Simulation summary

## Y₆AsP₂Te₃ (#12), (101̄) facet, terminated by 3 Y over AsP₂Te₃
r2SCAN+rVV10 results
surface energy γ: 0.78 J m-2

## GaRh₂Mn (#225), (110) facet, film 10.6 angstroms in thickness
r2SCAN+rVV10 results
surface energy γ: 2.29 J m-2

## MoNb₂B₂ (#127), (110) facet
r2SCAN results
surface energy γ: 3.53 J m-2

## ordered K₀.₆₂₅Li₀.₃₇₅TiO₅As (#1), (110) facet
r2SCAN results
surface energy γ: 0.68 J m-2